Simulation summary

According to r2SCAN+U, monoclinic MnB₂O₄ (C2, #5) has a volume of the conventional unit cell of 234.6 Å³, a number of formula units Z of 4 and a volume per atom of 8.380 Å³. At the PBE level, beta-cuprous bromide shows a volume of the conventional unit cell (Z = 2) of 93.88 Å³. According to r2SCAN, monoclinic Ag₂SiS₃ (C2/c, #15) has a volume of the conventional unit cell of 513.1 Å³, a number of formula units Z of 4 and a volume per atom of 21.38 Å³. At the r2SCAN+rVV10 level, monoclinic InAlScYN₄ (P2/m, #10) shows a volume of the conventional unit cell of 93.21 Å³, a number of atoms in the cell of 8 and a volume per atom of 11.65 Å³. At the BEEF-vdW level, GeSi6C (R3m) shows a volume of the conventional unit cell (hexagonal axes) of 443.0 Å³ and a number of atoms in the cell of 24. At the r2SCAN level, In2Al3As3Bi2 (Imm2) shows a volume of the conventional unit cell of 569.3 Å³ and a number of formula units Z of 2. At the PBEsol level, cubic PdOsAs (F4̄3m, #216) shows a volume of the conventional unit cell of 189.2 Å³, a number of formula units Z of 4 and a volume per atom of 15.77 Å³. At the PET-OMat-S+D3(BJ) (machine-learned potential) level, hexagonal ordered GaSe₀.₅S₀.₅ (P6̄m2, #187) shows a volume of the conventional unit cell (8 atoms) of 184.3 Å³ and a volume per atom of 23.04 Å³.